* CsH₂I in Pmmn, No. 59, (001)-plane biaxial strain: +1.6%: r²SCAN atomic volume 32.3 Å³/atom